## NiSc2 (Fd-3m, cubic), temperature: 300
self-consistent phonons (a learned potential corrected by r2SCAN, on DFT's structure as the potential relaxed it when warm) results
vibrational entropy at 300 K by SCPH in a potential corrected to r2SCAN: 100.5 J/(mol K)
anharmonicity σ, without zero-point motion, at 300 K by SCPH in a potential corrected to r2SCAN: 0.23

## Al2AuRbTe4 (C2/c, monoclinic), temperature: 300
self-consistent phonons (a learned potential corrected by r2SCAN, on DFT's structure as the potential relaxed it when warm) results
vibrational entropy at 300 K by SCPH in a potential corrected to r2SCAN: 358.4 J/(mol K)
temperature from which it is stable by SCPH in a potential corrected to r2SCAN: 0.0 K
anharmonicity σ, without zero-point motion, at 300 K by SCPH in a potential corrected to r2SCAN: 0.25

## Zr2Au (I4/mmm), temperature: 300
self-consistent phonons (a learned potential corrected by r2SCAN, on DFT's structure as the potential relaxed it when warm) results
vibrational entropy at 300 K by SCPH in a potential corrected to r2SCAN: 125.1 J/(mol K)
anharmonicity σ, without zero-point motion, at 300 K by SCPH in a potential corrected to r2SCAN: 0.28